First-principles data

CsCl-type ruthenium aluminide by r2SCAN meta-GGA => ΔSC 0.038 meV, London magnetic penetration depth 29 nm, coherence length in the superconducting state 2600 nm, phonon-enhanced Sommerfeld coefficient 5.0 mJ/(K² mol of formula units), Fermi-level density of states g(EF) summed over spin 0.77 per eV per atom, plasma frequency 8.0 eV
Ga2 Pt2 Sc1 Y1 (P-3m1) by r2SCAN meta-GGA => ΔSC 0.19 meV, relative width of the superconducting gap distribution 43 %, London magnetic penetration depth 49 nm, coherence length in the superconducting state 450 nm, phonon-enhanced Sommerfeld coefficient 10 mJ/(K² mol of formula units), Fermi-level density of states g(EF) summed over spin 0.45 per eV per atom
As1 Ge1 La1 Ni2 (P4/nmm) by r2SCAN meta-GGA => ΔSC 0.071 meV, relative width of the superconducting gap distribution 160 %, London magnetic penetration depth 54 nm, coherence length in the superconducting state 1000 nm, phonon-enhanced Sommerfeld coefficient 8.1 mJ/(K² mol of formula units), Fermi-level density of states g(EF) summed over spin 0.48 per eV per atom
In11 Sr3 (Immm) by r2SCAN meta-GGA => ΔSC 0.15 meV, relative width of the superconducting gap distribution 31 %, London magnetic penetration depth 57 nm, coherence length in the superconducting state 660 nm, phonon-enhanced Sommerfeld coefficient 19 mJ/(K² mol of formula units), Fermi-level density of states g(EF) summed over spin 0.36 per eV per atom
B3 Ru7 (P6_3mc) by r2SCAN meta-GGA => ΔSC 1.9 meV, relative width of the superconducting gap distribution 13 %, London magnetic penetration depth 100 nm, coherence length in the superconducting state 10 nm, phonon-enhanced Sommerfeld coefficient 44 mJ/(K² mol of formula units), Fermi-level density of states g(EF) summed over spin 0.95 per eV per atom
La6 O2 Sn3 (I4/mmm) by r2SCAN meta-GGA => ΔSC 0.028 meV, London magnetic penetration depth 110 nm, coherence length in the superconducting state 1700 nm, phonon-enhanced Sommerfeld coefficient 19 mJ/(K² mol of formula units), Fermi-level density of states g(EF) summed over spin 0.52 per eV per atom, plasma frequency 2.2 eV
Al1 Ni4 Zr5 (P4/m) by r2SCAN meta-GGA => ΔSC 0.12 meV, London magnetic penetration depth 89 nm, coherence length in the superconducting state 330 nm, phonon-enhanced Sommerfeld coefficient 22 mJ/(K² mol of formula units), Fermi-level density of states g(EF) summed over spin 0.62 per eV per atom, plasma frequency 2.7 eV
shandite-type Ni3Sn2S2 (R-3m) by r2SCAN meta-GGA => ΔSC 0.026 meV, London magnetic penetration depth 69 nm, coherence length in the superconducting state 2500 nm, phonon-enhanced Sommerfeld coefficient 9.2 mJ/(K² mol of formula units), Fermi-level density of states g(EF) summed over spin 0.41 per eV per atom, plasma frequency 3.3 eV